According to r²SCAN+rVV10 with the gap of HSE06, with independent particles, Pt2ThSe4 (I41/a) has a film's extinction coefficient k at 248 nm of 1.70 and a film's refractive index n at 248 nm of 2.87.

According to r²SCAN with the gap of HSE06, with independent particles, BaRuO4 (P21/c) has a film's extinction coefficient k at 248 nm of 0.88 and a film's refractive index n at 248 nm of 2.36.